Simulation summary

At the PBEsol on HSE06 bands with spin–orbit coupling level, CdZnSSe (R3m) shows an isotropic average of the electron mobility at T = 300 K of 551.4 cm²/Vs, an ab-plane electron mobility μe at T = 300 K of 546.4 cm²/Vs, a c-axis electron mobility μn (300 K) of 561.6 cm²/Vs, a one-third of the trace of the hole mobility tensor at 300 K of 56.11 cm²/Vs, a hole mobility within the (001) plane at 300 K of 68.06 cm²/Vs and a hole mobility along the c axis at 300 K of 32.23 cm²/Vs. At the PET-OMAD-S (machine-learned potential) level, AuLuGe (#186) (+3% biaxial strain in the (0001) plane) shows a strain energy of 24.67 meV atom⁻¹ and an average in-plane stress (σxx + σyy)/2 (tensile > 0) of 6.391 GPa. According to GGA-PBEsol, BeMoB (#187) has a logarithmic average phonon frequency ω_log of 32.8 meV and a λ⟨ω²⟩ of 542 meV². According to HSE06 hybrid DFT, CoKRbH5 (#47) has a computed electronic band gap of 3.07 eV. At the r2SCAN meta-GGA level, BeLa2O4 (#62) shows a volume of 15.0 Å³ per atom. At the r2SCAN meta-GGA level, Hf2PbO5 (#38) shows a net magnetization of 0.00 Bohr magnetons per atom. At the r2SCAN+D3(BJ) level, Zn2SeTe (#115) shows a computed smallest direct gap of 1.533 eV. When ZnSe0.5Te0.5 (alloy, F-43m) is measured, the band gap is 2.3 eV. According to r2SCAN meta-GGA, MgLiAs (#129) has a density of 2.89 g/cm³, a ΔE vs. competing phases of 131 meV atom⁻¹ and a crystal binding energy relative to isolated atoms of 2.82 eV per atom. At the r2SCAN+rVV10, averaged at 300 K level, Ca3H4Br2 (#139) shows an avg. mh* of 1.90 m_e. At the r2SCAN+rVV10 level, Ga4FeN5 (#119) shows a density of 5.96 g/cm³, a ΔE vs. competing phases of 27 meV atom⁻¹ and a crystal binding energy relative to isolated atoms of 4.68 eV per atom. At the r2SCAN meta-GGA level, K2Mn2MoN4 (P42/nnm) shows a density of 3.52 g/cm³ and a crystal binding energy relative to isolated atoms of 4.04 eV per atom. According to GGA-PBE, PtMgSm2O6 (#14) has a density of 8.36 g/cm³ and a ΔE vs. competing phases of 1 meV atom⁻¹.